Calculated properties

Calculations on nickel sulfarsenide (Pmn2_1) with DFT (r2SCAN) yield a 44 component of the elastic stiffness tensor in Voigt notation of 65.5 GPa, a 55 component of the elastic stiffness tensor in Voigt notation of 52.9 GPa and a 66 component of the elastic stiffness tensor in Voigt notation of 47.6 GPa.
Calculations on GaInZnSeS3 (P1) with DFT (r2SCAN) yield a 24 component of the elastic stiffness tensor in Voigt notation of -3.2 GPa, a 25 component of the elastic stiffness tensor in Voigt notation of 0.0 GPa, a 26 component of the elastic stiffness tensor in Voigt notation of 0.5 GPa, a 34 component of the elastic stiffness tensor in Voigt notation of -2.7 GPa, a 35 component of the elastic stiffness tensor in Voigt notation of -2.5 GPa and a 36 component of the elastic stiffness tensor in Voigt notation of -0.2 GPa.
With r2SCAN+U, we obtain for ZnCoGe2O6 (P-1) a 24 component of the elastic stiffness tensor in Voigt notation of 15.1 GPa, a 25 component of the elastic stiffness tensor in Voigt notation of -6.7 GPa, a 26 component of the elastic stiffness tensor in Voigt notation of -39.8 GPa, a 34 component of the elastic stiffness tensor in Voigt notation of 13.8 GPa, a 35 component of the elastic stiffness tensor in Voigt notation of -38.9 GPa and a 36 component of the elastic stiffness tensor in Voigt notation of -7.4 GPa.
With r2SCAN+U, we obtain for SrVSi2O6 (C2/c) a 11 component of the elastic stiffness tensor in Voigt notation of 204 GPa, a 12 component of the elastic stiffness tensor in Voigt notation of 105 GPa, a 13 component of the elastic stiffness tensor in Voigt notation of 66.9 GPa, a 22 component of the elastic stiffness tensor in Voigt notation of 186 GPa, a 23 component of the elastic stiffness tensor in Voigt notation of 62.0 GPa and a 33 component of the elastic stiffness tensor in Voigt notation of 262 GPa.
With DFT (r2SCAN), we obtain for Mo2ScYC3 (Cm) a 11 component of the elastic stiffness tensor in Voigt notation of 337 GPa, a 12 component of the elastic stiffness tensor in Voigt notation of 108 GPa, a 13 component of the elastic stiffness tensor in Voigt notation of 108 GPa, a 22 component of the elastic stiffness tensor in Voigt notation of 307 GPa, a 23 component of the elastic stiffness tensor in Voigt notation of 92.4 GPa and a 33 component of the elastic stiffness tensor in Voigt notation of 280 GPa.
Calculations on AuPd3Y2Si4 (P-4m2) with DFT (r2SCAN) yield a 11 component of the elastic stiffness tensor in Voigt notation of 209 GPa, a 12 component of the elastic stiffness tensor in Voigt notation of 73.9 GPa, a 13 component of the elastic stiffness tensor in Voigt notation of 117 GPa, a 33 component of the elastic stiffness tensor in Voigt notation of 225 GPa, a 44 component of the elastic stiffness tensor in Voigt notation of 69.1 GPa and a 66 component of the elastic stiffness tensor in Voigt notation of 46.2 GPa.
Calculations on Ce2BiN (P4/nmm) with r2SCAN+rVV10 yield a 11 component of the elastic stiffness tensor in Voigt notation of 109 GPa, a 12 component of the elastic stiffness tensor in Voigt notation of 67.3 GPa, a 13 component of the elastic stiffness tensor in Voigt notation of 17.2 GPa, a 33 component of the elastic stiffness tensor in Voigt notation of 126 GPa, a 44 component of the elastic stiffness tensor in Voigt notation of 18.0 GPa and a 66 component of the elastic stiffness tensor in Voigt notation of 62.9 GPa.
With r2SCAN+rVV10, we obtain for Pd2TaTe3 (P2_1/m) a 46 component of the elastic stiffness tensor in Voigt notation of 11.9 GPa.
Calculations on NbHfB3 (Cmcm) with DFT (r2SCAN) yield a 44 component of the elastic stiffness tensor in Voigt notation of 230 GPa, a 55 component of the elastic stiffness tensor in Voigt notation of 265 GPa and a 66 component of the elastic stiffness tensor in Voigt notation of 250 GPa.
With DFT (r2SCAN), we obtain for InAuAgY (F-43m) a 11 component of the elastic stiffness tensor in Voigt notation of 112 GPa, a 12 component of the elastic stiffness tensor in Voigt notation of 86.1 GPa and a 44 component of the elastic stiffness tensor in Voigt notation of 43.1 GPa.
With DFT (r2SCAN), we obtain for InF2 (C2/m) a 11 component of the elastic stiffness tensor in Voigt notation of 62.9 GPa, a 12 component of the elastic stiffness tensor in Voigt notation of 23.9 GPa, a 13 component of the elastic stiffness tensor in Voigt notation of 45.2 GPa, a 22 component of the elastic stiffness tensor in Voigt notation of 85.2 GPa, a 23 component of the elastic stiffness tensor in Voigt notation of 64.0 GPa and a 33 component of the elastic stiffness tensor in Voigt notation of 91.7 GPa.
Calculations on Ga3O7P (R3m) with DFT (r2SCAN) yield a 11 component of the elastic stiffness tensor in Voigt notation of 251 GPa, a 12 component of the elastic stiffness tensor in Voigt notation of 114 GPa, a 13 component of the elastic stiffness tensor in Voigt notation of 136 GPa, a 33 component of the elastic stiffness tensor in Voigt notation of 304 GPa, a 44 component of the elastic stiffness tensor in Voigt notation of 66.1 GPa and a 14 component of the elastic stiffness tensor in Voigt notation of -10.3 GPa.
Calculations on Y7Au2S2 (Imm2) with DFT (r2SCAN) yield a 11 component of the elastic stiffness tensor in Voigt notation of 115 GPa, a 12 component of the elastic stiffness tensor in Voigt notation of 59.9 GPa, a 13 component of the elastic stiffness tensor in Voigt notation of 46.3 GPa, a 22 component of the elastic stiffness tensor in Voigt notation of 111 GPa, a 23 component of the elastic stiffness tensor in Voigt notation of 37.0 GPa and a 33 component of the elastic stiffness tensor in Voigt notation of 97.9 GPa.
With r2SCAN+U, we obtain for Ni2Ge3O8 (C2/m) a 46 component of the elastic stiffness tensor in Voigt notation of 7.3 GPa.
With DFT (r2SCAN), we obtain for Mg3ZnO4 (P-43m) a 11 component of the elastic stiffness tensor in Voigt notation of 160 GPa, a 12 component of the elastic stiffness tensor in Voigt notation of 116 GPa and a 44 component of the elastic stiffness tensor in Voigt notation of 81.5 GPa.
With DFT (r2SCAN), we obtain for SrGe(AsO4)2 (C2/m) a 11 component of the elastic stiffness tensor in Voigt notation of 115 GPa, a 12 component of the elastic stiffness tensor in Voigt notation of 58.9 GPa, a 13 component of the elastic stiffness tensor in Voigt notation of 29.9 GPa, a 22 component of the elastic stiffness tensor in Voigt notation of 242 GPa, a 23 component of the elastic stiffness tensor in Voigt notation of 47.7 GPa and a 33 component of the elastic stiffness tensor in Voigt notation of 120 GPa.
Calculations on Sn3SrS4 (Pm) with r2SCAN+rVV10 and r2SCAN yield a 11 component of the elastic stiffness tensor in Voigt notation of 58.2 GPa, a 12 component of the elastic stiffness tensor in Voigt notation of 40.4 GPa, a 13 component of the elastic stiffness tensor in Voigt notation of 18.0 GPa, a 22 component of the elastic stiffness tensor in Voigt notation of 86.7 GPa, a 23 component of the elastic stiffness tensor in Voigt notation of 19.7 GPa and a 33 component of the elastic stiffness tensor in Voigt notation of 84.3 GPa.
Calculations on VHfSrO5 (C2/c) with r2SCAN+U (remark: elastically unstable) yield a 11 component of the elastic stiffness tensor in Voigt notation of 149 GPa, a 12 component of the elastic stiffness tensor in Voigt notation of 67.4 GPa, a 13 component of the elastic stiffness tensor in Voigt notation of 55.7 GPa, a 22 component of the elastic stiffness tensor in Voigt notation of 277 GPa, a 23 component of the elastic stiffness tensor in Voigt notation of 82.4 GPa and a 33 component of the elastic stiffness tensor in Voigt notation of 194 GPa.
With r2SCAN+rVV10, we obtain for CoFeLa2 (R3m) a 11 component of the elastic stiffness tensor in Voigt notation of 61.9 GPa, a 12 component of the elastic stiffness tensor in Voigt notation of 37.7 GPa, a 13 component of the elastic stiffness tensor in Voigt notation of 16.6 GPa, a 33 component of the elastic stiffness tensor in Voigt notation of 46.7 GPa, a 44 component of the elastic stiffness tensor in Voigt notation of 1.7 GPa and a 14 component of the elastic stiffness tensor in Voigt notation of 3.3 GPa.
Calculations on PtIrMo2 (Pmm2) with DFT (r2SCAN) yield a 11 component of the elastic stiffness tensor in Voigt notation of 606 GPa, a 12 component of the elastic stiffness tensor in Voigt notation of 169 GPa, a 13 component of the elastic stiffness tensor in Voigt notation of 168 GPa, a 22 component of the elastic stiffness tensor in Voigt notation of 621 GPa, a 23 component of the elastic stiffness tensor in Voigt notation of 194 GPa and a 33 component of the elastic stiffness tensor in Voigt notation of 556 GPa.
Calculations on SrPtZn2Sn (Imm2) with DFT (r2SCAN) yield a 44 component of the elastic stiffness tensor in Voigt notation of 25.7 GPa, a 55 component of the elastic stiffness tensor in Voigt notation of 35.5 GPa and a 66 component of the elastic stiffness tensor in Voigt notation of 17.1 GPa.
With r2SCAN+U, we obtain for NiCa2SbO6 (P-1) a 11 component of the elastic stiffness tensor in Voigt notation of 247 GPa, a 12 component of the elastic stiffness tensor in Voigt notation of 99.8 GPa, a 22 component of the elastic stiffness tensor in Voigt notation of 244 GPa, a 23 component of the elastic stiffness tensor in Voigt notation of 95.8 GPa and a 33 component of the elastic stiffness tensor in Voigt notation of 286 GPa.
Calculations on SnMgCs2 (Cmcm) with DFT (r2SCAN) yield a 11 component of the elastic stiffness tensor in Voigt notation of 24.1 GPa, a 12 component of the elastic stiffness tensor in Voigt notation of 5.3 GPa, a 13 component of the elastic stiffness tensor in Voigt notation of 5.2 GPa, a 22 component of the elastic stiffness tensor in Voigt notation of 18.8 GPa, a 23 component of the elastic stiffness tensor in Voigt notation of 10.3 GPa and a 33 component of the elastic stiffness tensor in Voigt notation of 18.3 GPa.
Calculations on MnZnP2O7 (P-1) with r2SCAN+U yield a 44 component of the elastic stiffness tensor in Voigt notation of 42.0 GPa, a 55 component of the elastic stiffness tensor in Voigt notation of 70.2 GPa, a 66 component of the elastic stiffness tensor in Voigt notation of 68.7 GPa, a 14 component of the elastic stiffness tensor in Voigt notation of 3.1 GPa, a 15 component of the elastic stiffness tensor in Voigt notation of 8.1 GPa and a 16 component of the elastic stiffness tensor in Voigt notation of -0.1 GPa.